First-principles data

compound & symmetry & theory & lightness (L*) & CIE a* & b* & CIELAB chroma \\
\hline
La4RuRh2 & C2/m, #12 & DFT-r2SCAN & 78 & 1 & -2 & 2 \\
TiPdAl5 & P4/mmm & DFT-r2SCAN & 75 & 0.00 & 4 & 4 \\
IrPd5Al6 & Immm, #71 & DFT-r2SCAN & 76 & 14 & 30 & 33 \\
LaPdGeSi2 & I4mm, #107 & DFT-r2SCAN & 79 & 1 & 1 & 1 \\
Ca6LaTe8 & Fm-3m & r2SCAN+rVV10 & 52 & 0.00 & -12 & 12 \\
TaRu5 & Cmmm, #65 & DFT-r2SCAN & 85 & 1 & -1 & 2 \\
AuIn8Sn2 & C2/m, #12 & DFT-r2SCAN & 93 & 0.00 & -1 & 1 \\
Sc3TiC2S2 & P3m1, #156 & DFT-r2SCAN & 70 & 0.00 & 1 & 1 \\